Computed values

| Compound | Method | Minimum interfacial distance [Å] | Interface dipole (ID) [eV] |
|---|---|---|---|
| Mn₂Au(110) (I4/mmm)/AlF₃(0001) (R-3c) interface | r2SCAN+rVV10 | 2.00 | -2.32 |
| K(110) (Im-3m)/MgSc₂S₄(110) (Fd-3m) interface | r2SCAN+rVV10 | 3.01 | -1.82 |